triclinic KAlSn₅ (P1, #1), temperature: 900, bands: hse06, carriers: holes, doping: 19 | phonons at Γ and the response to a field (r2SCAN+rVV10) | total (electronic + ionic) dielectric constant passed to AMSET 18.4 | effective POP energy 6 meV
rhombohedral Ba₃ZnO₄ (R-3c, #167), temperature: 900, bands: hse06, carriers: holes, doping: 19 | phonons at Γ and the response to a field (r2SCAN+rVV10) | total (electronic + ionic) dielectric constant passed to AMSET 20.7 | effective POP energy 47 meV
monoclinic Lu₂Mo₄O₁₅ (P2₁/c, #14) | phonons at Γ and the response to a field (r2SCAN) | total (electronic + ionic) dielectric constant passed to AMSET 8.8 | effective POP energy 48 meV
cubic Ba₂InSbO₆ (Fm-3m, #225) | phonons at Γ and the response to a field (r2SCAN) | total (electronic + ionic) dielectric constant passed to AMSET 18.2 | effective POP energy 53 meV
tetragonal MgCdSn₂As₄ (I-4, #82), temperature: 300, carriers: holes, doping: 19 | phonons at Γ and the response to a field (r2SCAN+rVV10) | total (electronic + ionic) dielectric constant passed to AMSET 13.9 | effective POP energy 27 meV
cubic RuTeSe (P2₁3, #198), temperature: 300, carriers: electrons, doping: 19 | phonons at Γ and the response to a field (r2SCAN+rVV10) | total (electronic + ionic) dielectric constant passed to AMSET 21.9 | effective POP energy 32 meV
hexagonal BaAgP (P6₃/mmc, #194), temperature: 600, bands: hse06, carriers: holes, doping: 19 | phonons at Γ and the response to a field (r2SCAN+rVV10) | total (electronic + ionic) dielectric constant passed to AMSET 21.0 | effective POP energy 26 meV